Computed values

| Compound | Space group | Case | Method | Remark | Result | expt. |
|---|---|---|---|---|---|---|
| CdAt₂ | No. 166 | at 1 GPa | PET-MAD-S 1.6+D3(BJ) (machine-learned potential) | - | lowest zone-centre optic mode frequency (negative when imaginary) 43.51 1/cm | - |
| BiCuPtSe₃ | No. 19 | - | r2SCAN shifted to the HSE06 gap | - | calculated absorption onset relative to the band gap 0.13 eV; threshold energy for direct absorption of 10 per micrometer 1.37 eV; optical absorption coefficient for vertical transitions at a wavelength of 589 nm 52 per μm; ideal solar cell efficiency η (thickness L = 0.5 μm, direct absorption) 27.3 % | - |
| C13H4O2S5 | P-1 | - | DFT-r2SCAN | - | r2SCAN band gap without spin-orbit coupling 0.75 eV | - |
| interface between V₃Ge and GaAs(110) | - | - | r2SCAN with HSE06 band edges | this method failed its lab check | electron injection barrier 0.52 eV; hole injection barrier 0.71 eV | - |
| VCr3Mn2 | Cm | - | DFT-r2SCAN | - | calculated electronic band gap 0.00 eV | - |
| Y₃SiC | No. 221 | - | DFT-HSE06 | - | formation energy per atom -0.59 eV atom⁻¹ | - |
| ReNi₅ | No. 189 | - | DFT (LDA) | - | atomic volume 10.7 Å³/atom | - |
| Zn₂TeSe | No. 115 | - | r2SCAN+rVV10 and r2SCAN | signs depend on the cell's orientation | d15 -0.5 pC/N; d31 -0.4 pC/N | - |
| Tl₂MnSnCl₆ | No. 148 | - | r2SCAN+U+rVV10 | - | hole eff. mass (ab plane) 1.5 m_0; hole effective mass along c 1.6 m_0 | - |
| RbK₂TaTe₄ | No. 121 | - | r2SCAN+rVV10 | - | formation energy per atom -0.93 eV atom⁻¹ | - |
| PbAl₂Si₂O₈ feldspar | - | - | DFT-r2SCAN | - | r2SCAN band gap without spin-orbit coupling 4.95 eV | - |
| Tl4AtBr3 | Cmmm | - | r2SCAN+rVV10 | - | electron effective mass along b 0.32 m_0; c-axis electron effective mass 0.34 m_0; electron m* (∥ a) 0.35 m_0 | - |
| AlₓGa₁₋ₓN (x = 0.375)/AlₓGa₁₋ₓN (x = 0.25) heterostructure, pseudomorphic on GaN(0001) | - | - | HSE06 with spin–orbit coupling | - | CBM of Al₀.₂₅Ga₀.₇₅N relative to Al₀.₃₇₅Ga₀.₆₂₅N -0.142 eV; calculated Eg(Al₀.₃₇₅Ga₀.₆₂₅N) 3.881 eV; calculated Eg(Al₀.₂₅Ga₀.₇₅N) 3.683 eV | - |
| fcc platinum | - | +3% uniaxial strain along [001] | DFT-PBEsol | - | DOS within ~0.2 eV of EF 1.788 states/eV per atom; ⟨vF⟩ 4.282 10⁵ m/s; direction-averaged Drude plasma frequency 8.829 eV; in-plane Drude plasma frequency 8.865 eV; Drude plasma frequency for light polarized along c 8.756 eV; ρ0λ averaged over transport directions 3.526 10⁻¹⁶ Ω m² | unstrained Pt (Fm-3m): plasma energy = 5.1 eV |
| Ba₄InBi | No. 15 | - | DFT-HSE06 | - | calculated electronic band gap 0.00 eV | - |
| FrMgI₃ | No. 194 | - | r2SCAN+rVV10 | - | distance between the nearest magnesium and iodine atoms 2.92 Å; distance between the nearest francium and iodine atoms 4.11 Å | - |